Within r2SCAN, lithium orthozirconate (#63) is found to have a magnetic moment of 0.00 μB per formula unit.
Within r2SCAN, HfTi4Bi4 (I4/m) is found to have a magnetic moment of 4.60 μB per formula unit.
Nd3SbSe3 (R3c) was studied in r2SCAN (remark: 4f moments left out), where its magnetic moment equals 0.00 μB per formula unit.
CsCl-type GaRh was studied in r²SCAN+rVV10, where its magnetic moment equals 0.00 μB per formula unit.
Within LDA, LaNdBr4 (#12) (remark: another spin order may be lower) is found to have a magnetic moment of 4.05 μB per formula unit.
antifluorite diberyllium boride was studied in r2SCAN, where its magnetic moment equals 0.00 μB per formula unit.
Within PBEsol+U, cobalt tantalate (#136) (remark: other calculations of this phase find no net moment) is found to have a magnetic moment of 3.00 μB per formula unit.
Within r2SCAN, Eu2PI (R-3m) is found to have a magnetic moment of 14.0 μB per formula unit.
Within PBEsol, inverse Heusler Mn2CoGe (F-43m) (remark: doubtful) is found to have a magnetic moment of 3.00 μB per formula unit.
Within PBE+U, LiHgCrF6 (P-31c) (remark: another spin order may be lower) is found to have a magnetic moment of 3.00 μB per formula unit.
BaCdBi2 (I4/mmm) was studied in r2SCAN, where its magnetic moment equals 0.00 μB per formula unit.
Zn2Hg (#65) was studied in r2SCAN, where its magnetic moment equals 0.00 μB per formula unit.
LiLaS2O8 (#164) was studied in r2SCAN, where its magnetic moment equals 0.00 μB per formula unit.
Within r²SCAN+rVV10, Au3Sc2InO6 (P63/mcm) is found to have a magnetic moment of 0.00 μB per formula unit.
Within r²SCAN+rVV10, Ag6Sr5Te2 (#166) is found to have a magnetic moment of 0.00 μB per formula unit.
Within r²SCAN+rVV10, AlGe2As (#31) is found to have a magnetic moment of 0.00 μB per formula unit.
Within r2SCAN, K3Ta3O6(BO3)2 (P-62m) is found to have a magnetic moment of 0.00 μB per formula unit.
Within PBEsol, SnVNb2O8 (#44) (remark: another spin order may be lower) is found to have a magnetic moment of 2.44 μB per formula unit.
SrTh2N2F4 (P-3m1) was studied in r2SCAN, where its magnetic moment equals 0.00 μB per formula unit.
Mo2Sb3P2 (#47) was studied in r²SCAN+rVV10, where its magnetic moment equals 0.00 μB per formula unit.
Re2RuZn2P3 (P21/m) was studied in r²SCAN+rVV10, where its magnetic moment equals 0.00 μB per formula unit.
HfZr2N2 (C2/m) was studied in r2SCAN, where its magnetic moment equals 0.00 μB per formula unit.
Within r2SCAN, Pd6UY (#123) (remark: the magnetic order is undecided) is found to have a magnetic moment of 2.03 μB per formula unit.
Pt4NiCd (P4/mmm) was studied in LDA (remark: doubtful; another spin order may be lower), where its magnetic moment equals 1.27 μB per formula unit.
Within PBEsol, Mn2FeCoAl2 (P4mm) (remark: another spin order may be lower) is found to have a magnetic moment of 3.65 μB per formula unit.
Within r2SCAN, Mn2Co3Fe5 (#123) (remark: another spin order may be lower) is found to have a magnetic moment of 20.54 μB per formula unit.
Mn2Ti2CSi2 (I4/mmm) was studied in PBEsol+SOC (remark: another spin order may be lower), where its magnetic moment equals 1.86 μB per formula unit.
Within optB88-vdW, VCrTe4 (#62) is found to have a magnetic moment of 0.00 μB per formula unit.
Within r2SCAN, Bi2NiPr (#129) (remark: 4f moments left out) is found to have a magnetic moment of 0.00 μB per formula unit.
Ti2AgAu3Ga2 (P4mm) was studied in PBEsol (remark: another spin order may be lower), where its magnetic moment equals 1.51 μB per formula unit.
Within r2SCAN, Rh4Ca3K9Si4 (#129) is found to have a magnetic moment of 0.00 μB per formula unit.
Cs2As3 (#70) was studied in r2SCAN, where its magnetic moment equals 0.00 μB per formula unit.